Task: estimate the r2SCAN meta-GGA result for rhombohedral SrLa₂Ir (space group R3̄m, No. 166).
Answer: magnitude of CQ(La) 8.38 MHz and highest NQR transition frequency for La 1.80 MHz

Task: estimate the r2SCAN meta-GGA result for tetragonal Sr₂Ni₄InAs₃ (space group P4̄m2, No. 115).
Answer: number of electrons in occupied 3d states per Ni atom 9.0, Ni 3d-band center vs. EF (occupied states) -1.75 eV, number of electrons in occupied 5s states per In atom 1.4, In 5s-band center vs. EF (occupied states) -5.93 eV, number of electrons in occupied 5p states per In atom 2.3 and number of electrons in occupied 4s states per As atom 1.7

Q: What does r2SCAN meta-GGA give for cubic Ni₂₀Ga₃B₆ (space group Fm3̄m, No. 225)?
A: The density of states at the Fermi energy is 0.44 per eV per atom.

Measurements on SiC (moissanite, P63mc) find a size of the birefringence of 0.043 (synthetic). Measurements on SiC (phase not stated) find a refractive index of 2.6 (at 1550 nm).
Task: estimate the r²SCANh, of the electrons alone, at long wavelengths result for 10H-silicon carbide (space group P3m1, No. 156).
Answer: birefringence Δn 0.048 and refractive index (RI) 2.526

Q: What does r2SCAN meta-GGA give for orthorhombic Y₆Co₂Au (space group Immm, No. 71)?
A: The largest spin magnetic moment in an atom-centered sphere is 1.09 μ_B.

Q: What does r²SCAN+rVV10 give for orthorhombic Ge₄Te₂SeS (space group Fmm2, No. 42)?
A: The real dielectric function ε1(633 nm) is 1.4 and the dielectric loss factor ε″ at 633 nm wavelength is 43.

Task: estimate the r2SCAN meta-GGA result for FeRuPtAl (space group F-43m).
Answer: density of states at the Fermi energy 0.35 per eV per atom

Q: What does r2SCAN meta-GGA give for Ti4Sn2CO (space group P-3m1)?
A: The orbital-resolved DOS at EF for Ti 3d (eV⁻¹ per Ti atom) is 0.98, the orbital-resolved DOS at EF for Sn 5s (eV⁻¹ per Sn atom) is 0.038, the orbital-resolved DOS at EF for Sn 5p (eV⁻¹ per Sn atom) is 0.22, the orbital-resolved DOS at EF for C 2p (eV⁻¹ per C atom) is 0.065 and the orbital-resolved DOS at EF for O 2p (eV⁻¹ per O atom) is 0.12.